Computed values

PbBeCrF6 (space group No. 1) was studied in r²SCAN+U, where its volume of the conventional unit cell (Z = 1) equals 124.7 Å³.
Within PBEsol, Mn2PdGe (space group No. 123) is found to have a cell volume V of 52.65 Å³ and a number of atoms in the cell of 4.
CoRhAg2Te8 (space group No. 12) was studied in r²SCAN+rVV10, where its unit-cell volume (24 atoms) equals 615.4 Å³.
Gd2Ni (space group R-3m) was studied in r²SCAN, where its cell volume V (hexagonal axes, 9 atoms) equals 239.1 Å³.
TiNbSi2 (space group No. 71) was studied in PBEsol, where its volume of the unit cell (8 atoms) equals 118.8 Å³ and its volume per atom equals 14.85 Å³.
Fe5CoPd4 (space group No. 65) was studied in SevenNet-l3i5 (machine-learned potential), where its conventional cell volume equals 269.1 Å³ and its number of atoms in the cell equals 20.
Ta6GeSb (space group Pm-3) was studied in r²SCAN, where its volume of the unit cell equals 141.6 Å³ and its number of formula units Z equals 1.
Within r²SCAN, AgIn (space group No. 221) is found to have a unit cell volume (2 atoms) of 41.36 Å³.